First-principles data

SnGeO4 (I-4m2) | rigid-ion Morse (force field) | unit cell volume 140.3 Å³ | number of atoms in the cell 12 | volume per atom 11.69 Å³
rhombohedral CHfOSn (#160) | SevenNet-0 (machine-learned potential) | unit cell volume (hexagonal axes) 212.6 Å³ | number of formula units Z 3
CuGaSnS4 (Imma) | r²SCAN+rVV10 | unit cell volume (28 atoms) 534.0 Å³
Ta4W5 (I4/mmm) | r²SCAN | unit cell volume 301.0 Å³ | number of formula units Z 2 | volume per atom 16.72 Å³
tetragonal CGe₂Sn₃ (#119) | PBE | unit cell volume (Z = 2) 299.3 Å³
tetragonal Ca₂SrTl₃ (#123) | r²SCAN | unit cell volume 181.7 Å³ | number of atoms in the cell 6 | volume per atom 30.28 Å³
InTiSBr5 (P-1) | r²SCAN+rVV10 | unit cell volume (16 atoms) 457.1 Å³
tetragonal HfTe (#129) | HSE06+D3(BJ) (remark: doubtful: it relaxed to a cell whose proportions differ from the given one's by over 8%) | unit cell volume 88.37 Å³ | number of atoms in the cell 4 | volume per atom 22.09 Å³
1T-NbS₂ (#164) | rev-vdW-DF2 | unit cell volume 57.03 Å³ | number of formula units Z 1
monoclinic Cu₄O₅W (#5) | r²SCAN | unit cell volume (40 atoms) 519.6 Å³ | volume per atom 12.99 Å³
monoclinic Ca₂LuO₆W (#12) | r²SCAN | unit cell volume (Z = 2) 258.2 Å³
K4Ca2Cd2BiSb3 (Fmm2) | r²SCAN | unit cell volume (Z = 4) 1689 Å³
trigonal ordered Cd₀.₅Mg₀.₅S (#156) | SevenNet-l3i5 (machine-learned potential) | unit cell volume 98.60 Å³ | number of atoms in the cell 4 | volume per atom 24.65 Å³
monoclinic Al₅Co₂Zr₄ (#10) | r²SCAN | unit cell volume (Z = 1) 195.6 Å³
hexagonal B₈Fe₆Ta₇ (#175) | r²SCAN | unit cell volume 225.5 Å³ | number of formula units Z 1
orthorhombic CdFe₃Ir (#51) | r²SCAN | unit cell volume (Z = 4) 283.2 Å³ | volume per atom 14.16 Å³
LaScPt2Zn (F222) | PET-OMat-S (machine-learned potential) | unit cell volume 423.6 Å³ | number of formula units Z 4 | volume per atom 21.18 Å³
monoclinic Ge₂Ni₃PdSi₂ (#6) | LDA | unit cell volume (Z = 1) 103.6 Å³ | volume per atom 12.95 Å³
rhombohedral N₄Sc₃Zr₂ (#166) | r²SCAN | unit cell volume (hexagonal axes) 355.6 Å³ | number of formula units Z 3 | volume per atom 13.17 Å³
rhombohedral O₁₄SnTi₃Y₄ (#166) | PBEsol | unit cell volume (hexagonal axes, Z = 3) 779.2 Å³ | volume per atom 11.81 Å³
Al3AsSb2 (Cc) | r²SCAN | unit cell volume 651.4 Å³ | number of formula units Z 4
monoclinic Mg₃O₈SnZn₃ (#12) | SevenNet-l3i5 (machine-learned potential) | unit cell volume 329.5 Å³ | number of atoms in the cell 30
tetragonal CuRh₂RuTi₈ (#139) | r²SCAN+SOC | unit cell volume (24 atoms) 364.1 Å³
W3Cu (Immm) | r²SCAN | unit cell volume (Z = 2) 120.4 Å³
full-Heusler Fe₂GeTi | SevenNet-0 (machine-learned potential) | unit cell volume (16 atoms) 194.9 Å³
monoclinic BeHgMg₂Te₆Zn₂ (#5) | PET-OMat-S (machine-learned potential) | unit cell volume 742.1 Å³ | number of formula units Z 2 | volume per atom 30.92 Å³
tetragonal Hf₂Rh₃Y (#123) | PET-OMat-S (machine-learned potential) | unit cell volume 111.0 Å³ | number of formula units Z 1 | volume per atom 18.51 Å³
anti-CdI2-type OTi₂ | TM | unit cell volume 36.60 Å³ | number of formula units Z 1
Sr2H2IBr (P4mm) | r²SCAN | unit cell volume (6 atoms) 146.1 Å³
tetragonal Au₄In₂Sr (#139) | HSE06 | unit cell volume 301.9 Å³ | number of formula units Z 2 | volume per atom 21.57 Å³
rhombohedral As₂Ba₄BrI (#166) | r²SCAN | unit cell volume (hexagonal axes) 974.3 Å³ | number of formula units Z 3
triclinic CrMnO₈P₂ (#1) | r²SCAN+U | unit cell volume 419.0 Å³ | number of formula units Z 3